Task: estimate the DFT (r2SCAN) result for HgNi4Np in F-43m.
Answer: magnetic moment 0.0 μB per atom

Task: estimate the WC result for V2MoCrN4 in P-6m2.
Answer: calculated band gap 0.0 eV

Task: estimate the DFT (r2SCAN) result for CoTmCsS3 in Cmcm.
Answer: mean spins with what they induce (Co) 2.85 μB

Q: What does DFT (r2SCAN) give for Pt2Ti2GeSi in P-4m2 (+1.2% biaxial strain in the (001) plane)?
A: The strain normal to the (001) plane is -1.384 %.

Q: What does DFT (r2SCAN) give for RbH3P2O6 in P-1?
A: The elastic constant (C44) is 6.3 GPa, the elastic constant (C55) is 12.1 GPa, the elastic constant (C66) is 13.5 GPa, the elastic constant (C14) is 1.2 GPa, the elastic constant (C15) is -5.6 GPa and the elastic constant (C16) is -3.0 GPa.

Task: estimate the PET-MAD-S 1.6 (machine-learned potential) result for FrCuF3 in I4/mcm.
Answer: shear modulus (Hill average) 22.60 GPa, Young's modulus (Hill average) 57.49 GPa, elastic constant C11 63.55 GPa, elastic constant C12 14.89 GPa, elastic constant C13 31.28 GPa and elastic constant C33 127.1 GPa

Q: What does DFT (r2SCAN) give for AlFe6Si5 in Immm (remark: metallic, and in good metals electrons carry most of the heat)?
A: The bulk over shear modulus is 1.61, the longitudinal sound speed is 8.51 km/s, the transverse sound speed is 4.96 km/s, the mean sound speed is 5.51 km/s, the Debye temperature is 754 K and the minimum lattice thermal conductivity is 2.2 W/(m K).

Q: What does DFT (r2SCAN) give for Ba2Si3O8 in P21 (remark: signs depend on the cell's orientation)?
A: The piezoelectric stress coefficient (e34) is -0.03 C/m² and the piezoelectric stress coefficient (e36) is 0.00 C/m².